First-principles data

crystal, symmetry, case, functional, result
half-Heusler BiNiDy, -, 300 K, DFT-r2SCAN, phonon thermal conductivity 10 W/(m·K); lattice thermal conductivity κ_l in the absence of isotopic disorder 11 W/(m·K); lattice thermal conductivity at a crystallite size of 100 nm 7.0 W/(m·K); lattice thermal diffusivity 5.8 mm²/s; isochoric heat capacity Cv 1.81 MJ/(m³ K); anharmonic phonon line width in % of frequency (heat-capacity-weighted average) 0.75
V3TiN4, "Pm-3m, no. 221", -, DFT-r2SCAN, real dielectric function ε_1(633 nm) -6.1; absorptive part ε_2 of the complex permittivity for 633 nm light 23
AlZn3Ba4, "Pmm2, no. 25", -, DFT-r2SCAN, single-crystal elastic constant C11 56.4 GPa; single-crystal elastic constant C12 7.8 GPa; single-crystal elastic constant C13 10.5 GPa; single-crystal elastic constant C22 42.6 GPa; single-crystal elastic constant C23 18.7 GPa; single-crystal elastic constant C33 37.4 GPa
Tl6SeO12, R-3, -, DFT-r2SCAN, absorptive part of the interband relative permittivity at 0.5 eV 2.2; absorptive part of the interband relative permittivity at 0.75 eV 0.82; absorptive part of the interband relative permittivity at 1 eV 0.67; absorptive part of the interband relative permittivity at 1.25 eV 1.5; absorptive part of the interband relative permittivity at 1.5 eV 1.8; absorptive part of the interband relative permittivity at 2 eV 2.1
Cr4ZnAgSe8, "F-43m, no. 216", "neutral Se vacancy, Wyckoff position 16e at (0.86, 0.86, 0.86), Se-rich limit", DFT-r2SCAN, E_form 1.82 eV
Sr3BaS2H4, "Cm, no. 8", -, DFT-r2SCAN, transverse sound velocity v_t of the polycrystalline aggregate 2.746 km s⁻¹; θ_D^el 321.6 K
YFe10Ge2, Immm, compare: mixture, PBEsol against the same mixture, energy above the competing phase assemblage at the GGA-PBEsol level 20 meV per atom
Np2KBr6, "C2/m, no. 12", -, r²SCAN+rVV10, magnetization M 1.00 μB/atom
La2Pd2PBiO2, P4mm, at 10 GPa, DFT-HSE06, N(E) within ~0.2 eV of E_F 0.314 states/eV per atom
Nb3Te0.5Sb0.5, "Pm-3n, no. 223", random-alloy phase, DFT-r2SCAN, volume 18.3 Å^3/atom
ZnFe2Ti3, "P4/mmm, no. 123", under an applied pressure of 7.5 GPa, DFT-PBEsol, lowest zone-centre optic mode frequency (negative when imaginary) 98.57 cm-1
Mg2BaS3, "Immm, no. 71", -, DFT-r2SCAN, volume 23.1 Å^3/atom